Simulation summary

Compound  Symmetry  Case  Method  Remark  Result
Zn2FeWO6  P1, triclinic  -  r2SCAN+U  -  Néel point 9.3 K; mean-field transition temperature TMF 12 K; Curie–Weiss θ -18 K; magnon band width 1.9 meV; maximum spin-wave velocity 1.4 km/s; lowest spin-wave speed c_min 0.64 km/s
La8GeP3Te4  R-3m, rhombohedral  -  r2SCAN+rVV10  -  mean Bader charge on lanthanum atoms 1.60 e; mean Bader charge on germanium atoms -1.90 e; mean Bader charge on phosphorus atoms -1.85 e; mean Bader charge on tellurium atoms -1.33 e
Sr3CrTi2O9  C2/m, monoclinic  -  r2SCAN+U  -  computed band gap 0.46 eV
a-Ta16.8Ti11.2Bi3.1O68.9  -  -  r2SCAN+rVV10  a learned potential made the glass  mass density 6.81 g cm⁻³
KCaBr2Cl  Cmcm  -  r2SCAN with spin–orbit coupling  -  r2SCAN band gap with spin-orbit coupling 5.07 eV
LaSe2F  Pm, monoclinic  -  r2SCAN+rVV10  -  computed band gap 0.70 eV
BaIn11Ga  C2/m, monoclinic  -  r²SCAN  -  single-crystal elastic constant C11 47.2 GPa; single-crystal elastic constant C12 32.5 GPa; single-crystal elastic constant C13 33.4 GPa; single-crystal elastic constant C22 57.0 GPa; single-crystal elastic constant C23 36.7 GPa; single-crystal elastic constant C33 43.6 GPa
a-Zr12.2Al9.4Ti7.3Si5.9O65.1  -  -  r2SCAN+rVV10  a learned potential made the glass  Cahill-Pohl minimum thermal conductivity at room temperature 1.1 W/m·K; κ_min (Cahill-Pohl, high-T limit) 1.4 W/m·K; speed of sound (longitudinal) 6.11 km/s; transverse sound velocity 3.39 km/s
CaMg3Ni2  P6/mmm, hexagonal  -  r²SCAN  -  plasma frequency 4.62 eV; RMS Fermi velocity 5.35 ×10⁵ m/s; product of resistivity and mean free path 13.1 ×10⁻¹⁶ Ω m²; plasma frequency along the direction where it is lowest 3.88 eV; maximum plasma frequency 5.81 eV; ρλ product along the best axis 9.19 ×10⁻¹⁶ Ω m²
YSc2InN4  P-42m, tetragonal  -  PBEsol  -  longitudinal sound velocity vl (polycrystalline) 6.282 km/s; transverse elastic wave velocity in the polycrystal 2.845 km/s; Debye temperature from elastic constants 384.3 K
Ba2SeTe  P4/nmm  -  r²SCAN  -  V/N 46.5 Å^3/atom
Ag2GeS3  Cmc21  interstitial Ge, in the growth that favours it most  r2SCAN with HSE06 band edges  further charges may be stable  defect formation energy at the valence band maximum (q = +2) 0.21 eV; defect formation energy at the valence band maximum (q = +1) 1.21 eV; defect formation energy at the valence band maximum (q = 0) 2.16 eV
V2GaC MAX phase  -  substitutional aluminum impurity at the gallium site, 1 in every 8 substituted  LDA  doubtful: it includes the strain energy of another functional's geometry  substitution energy 0.09 eV
defect chalcopyrite ZnAl2Se4  -  vacant aluminum site, 2b lattice site, (x, y, z) = (0, 0, 0.5), growth limit where this defect forms most easily  r2SCAN with HSE06 band edges  -  defect formation energy at the valence band maximum (q = +1) 1.82 eV; defect formation energy at the valence band maximum (q = -2) 5.40 eV; defect formation energy at the valence band maximum (q = -3) 7.71 eV
hexagonal NbSe2(0001)/trigonal CaMg2As2(0001) contact  -  -  r2SCAN+rVV10 with HSE06 band edges  this method failed a lab check: a barrier's change between two metals on one substrate  Schottky barrier height for electrons 1.79 eV; Schottky barrier height for holes 0.05 eV
SrScPd2Al  I-4m2, tetragonal  -  r²SCAN  -  plasma frequency 3.84 eV; RMS Fermi velocity 4.37 ×10⁵ m/s; product of resistivity and mean free path 15.6 ×10⁻¹⁶ Ω m²; plasma frequency along the direction where it is lowest 3.55 eV; maximum plasma frequency 3.98 eV; ρλ product along the best axis 14.6 ×10⁻¹⁶ Ω m²
Lu  P63/mmc, hexagonal  biaxial ε∥ = +3%, (11-20) plane  SG4  without LO-TO splitting  highest Γ-point phonon frequency 112 cm-1
InSbTe3  R3m  -  GW (G0W0@HSE06)  -  computed smallest direct gap 0.91 eV; quasiparticle residue at the top of the valence band 0.77; QP weight at the CBM 0.78
Ti2W2N3  I4/mmm, tetragonal  -  HSE06  -  computed band gap 0.00 eV
Zr5Ir2Bi2  Cmce  -  r²SCAN  -  closest Zr–Ir contact distance 2.74 Å; closest Zr–Bi contact distance 3.08 Å
ordered Ga0.2Al0.8Sb  Imm2, orthorhombic  -  r2SCAN+rVV10 and r2SCAN  -  frequency of the strongest Raman-active phonon 317 cm-1; area % of the strongest Raman peak 15; scattering efficiency of the strongest Raman line 590 ×10⁻⁹ per cm per sr; Raman efficiency summed over all modes 4000 ×10⁻⁹ per cm per sr; average high-frequency dielectric constant ε∞ 10.92
MnB  Cmcm  +1% biaxial strain in the (001) plane  PBEsol+DMFT  -  largest long-lived d-shell local moment in the paramagnetic state 1.138 μB; largest instantaneous d-electron local moment 2.182 μB; mass enhancement m*/m 2.775
YSc2O4  Cmcm  -  r²SCAN  -  modulus of rigidity 101.5 GPa; Young's modulus 257 GPa
Co2O3  R-3, rhombohedral  -  r2SCAN+U  -  E(VB) − E(VB−1) 0.01 eV
CoNiSi2  P21, monoclinic  (100)-oriented surface, thickness t = 4.4 Å  r²SCAN  -  surface energy σ 1.44 J m-2
Na2InGaF6  R3  -  r²SCAN  -  In 5s orbital occupancy per atom 1.8; mean energy of the filled indium 5s states measured from the valence band edge -1.21 eV; In 5p orbital occupancy per atom 0.4; mean energy of the filled indium 5p states measured from the valence band edge -4.06 eV; Ga 4s orbital occupancy per atom 0.4; mean energy of the filled gallium 4s states measured from the valence band edge -7.15 eV
ordered Mg0.5Cd0.5S  Pna21, orthorhombic  -  r²SCAN  -  me* 0.26 m₀
SrCuP  P-6m2  -  HSE12s  -  N(E) within ~0.4 eV of EF 0.108 states/eV per atom
CaAl4As4Se  R3m, rhombohedral  -  HSE06  -  computed minimum vertical band gap 1.942 eV
BaPd(PO4)2  C2/m, monoclinic  -  r²SCAN  -  conduction-band Fröhlich electron–phonon coupling constant 3.85; electron polaron binding energy 188 meV; mean polar LO phonon energy 47 meV
Sr3CrN3  P63/m, hexagonal  (10-12)-oriented surface, treated as non-magnetic  r²SCAN  -  surface energy σ 0.80 J m-2
Sc2GaVO6  R3, rhombohedral  -  r2SCAN+U  -  constant-volume specific heat (Cv, 298 K) 0.620 J/g·K